hexagonal Sc<sub>3</sub>Zr<sub>3</sub>IrTe<sub>2</sub> [P-62m]
functional: DFT (r2SCAN)
unit cell volume: 193.4 Å³
number of formula units Z: 1

triclinic Pt<sub>14</sub>CuGe [P-1]
functional: DFT (r2SCAN)
unit cell volume (16 atoms): 240.8 Å³

orthorhombic Al<sub>4</sub>In<sub>4</sub>Sb<sub>7</sub>As [Fmm2]
functional: PET-OMAD-S (machine-learned potential)
unit cell volume: 1972 Å³
number of formula units Z: 4
volume per atom: 30.82 Å³

Ba2ZrSnS6 [Pmn21]
functional: DFT (r2SCAN)
unit cell volume (20 atoms): 520.3 Å³
volume per atom: 26.02 Å³

monoclinic AlB<sub>7</sub>N<sub>6</sub>P<sub>2</sub> [Cm]
functional: PBE+D3(BJ)
unit cell volume (Z = 2): 346.6 Å³
volume per atom: 10.83 Å³

Cd3Mg2Te5 [R3m]
functional: r²SCAN+rVV10
unit cell volume (hexagonal axes): 1024 Å³
number of formula units Z: 3

rhombohedral MoB<sub>2</sub>S<sub>4</sub> [R-3m]
functional: r²SCAN+rVV10
unit cell volume (hexagonal axes): 653.5 Å³
number of atoms in the cell: 42

Ti2Cr2C3 [C2/m]
functional: DFT (r2SCAN)
unit cell volume: 147.0 Å³
number of formula units Z: 2

rhombohedral Mg<sub>2</sub>AlNbO<sub>6</sub> [R3]
functional: DFT (r2SCAN)
unit cell volume (hexagonal axes, 30 atoms): 301.8 Å³
volume per atom: 10.06 Å³

tetragonal Ba<sub>2</sub>Cu<sub>3</sub>O<sub>4</sub>Cl<sub>2</sub> [I4/mmm]
functional: rVV10
unit cell volume (Z = 2): 432.1 Å³
volume per atom: 19.64 Å³

rhombohedral BiUO<sub>4</sub> [R-3m]
functional: hybrid DFT (HSE06)
unit cell volume (hexagonal axes, 18 atoms): 241.9 Å³

cubic In<sub>3</sub>GaSb<sub>4</sub> [P-43m]
functional: WC
unit cell volume: 269.2 Å³
number of formula units Z: 1

Al5N2PAs2 [R3m]
functional: PET-OMat-S (machine-learned potential)
unit cell volume (hexagonal axes, 30 atoms): 519.1 Å³

monoclinic CsAlS<sub>2</sub> [C2/c]
functional: DFT (r2SCAN)
unit cell volume (64 atoms): 1812 Å³

monoclinic SnGeSiN<sub>4</sub> [Cm]
functional: DFT (r2SCAN)
unit cell volume (28 atoms): 291.5 Å³

monoclinic Mg<sub>2</sub>Zn<sub>3</sub>CdSe<sub>2</sub>Te<sub>4</sub> [C2]
functional: PET-OMat-S (machine-learned potential)
unit cell volume: 717.4 Å³
number of atoms in the cell: 24

SbSeBr [P21/m]
functional: DFT (LDA)
unit cell volume: 171.7 Å³
number of formula units Z: 2
volume per atom: 28.62 Å³

trigonal Mg<sub>3</sub>Si<sub>2</sub>GeSb<sub>6</sub> [P31m]
functional: MACE-MPA-0 (machine-learned potential)
unit cell volume (Z = 1): 386.9 Å³
volume per atom: 32.25 Å³

orthorhombic CaBiFeO<sub>4</sub> [Pmc2<sub>1</sub>]
functional: r²SCAN+U
unit cell volume (Z = 4): 376.9 Å³

orthorhombic HfW<sub>2</sub>C<sub>2</sub> [Immm]
functional: HSE12s+SOC
unit cell volume: 129.4 Å³
number of formula units Z: 2

KMgSb [P4/nmm]
functional: PBEsol+D3(BJ)
unit cell volume (6 atoms): 176.6 Å³
volume per atom: 29.43 Å³

orthorhombic Ba<sub>3</sub>Al<sub>2</sub>SnSi [Imm2]
functional: DFT (r2SCAN)
unit cell volume: 474.2 Å³
number of atoms in the cell: 14

monoclinic AgSr<sub>2</sub>Br<sub>5</sub> [C2/c]
functional: DFT-PBEsol
unit cell volume (32 atoms): 917.6 Å³
volume per atom: 28.67 Å³

rhombohedral PbCoMnF<sub>6</sub> [R3]
functional: hybrid DFT (HSE06)
unit cell volume (hexagonal axes): 416.6 Å³
number of formula units Z: 3
volume per atom: 15.43 Å³